First-principles data

| compound | space group | system | functional | remark | formation energy with Fermi level in mid gap [eV] |
|---|---|---|---|---|---|
| CuPt-ordered GaAs0.5P0.5 | - | point defect C_P, under the most favorable growth conditions for the defect | r2SCAN with HSE06 band edges | - | 1.15 |
| ordered Hf0.5Zr0.5O2 | P2_1 | point defect As_O, 2a site (0.43, 0.14, 0.37), most favorable growth conditions for the defect | r2SCAN with HSE06 band edges | further charges may be stable | 4.83 |
| monoclinic Na3NdSc2Te6 | C2/m | point defect Mg_Na, 2a site (0, 0, 0), most favorable growth conditions for the defect | r2SCAN+rVV10 with HSE06 band edges | - | -0.11 |
| orthorhombic La2CuGaSe5 | Cmc2_1 | point defect V_La, 4a site (0, 0.13, 0.38), most favorable growth conditions for the defect | r2SCAN+rVV10 with HSE06 band edges | - | 1.90 |
| monoclinic Sr2Hf3O8 | C2/m | point defect La_Sr, under the most favorable growth conditions for the defect | r2SCAN with HSE06 band edges | further charges may be stable | -1.74 |
| orthorhombic Mg2GeSe4 | Pnma | point defect Li_Mg, 4c site at fractional coordinates (0.23, 0.25, 0.5), growth optimized for forming this defect | r2SCAN with HSE06 band edges | - | 0.14 |
| orthorhombic Ca2Sn | - | point defect V_Ca, 4c site at fractional coordinates (0.02, 0.25, 0.18), growth optimized for forming this defect | r2SCAN with HSE06 band edges | - | 0.96 |
| AgAlSiSe4 | I-4 | B on Si's site, in the growth that favours it most | r2SCAN+rVV10 with HSE06 band edges | - | 0.04 |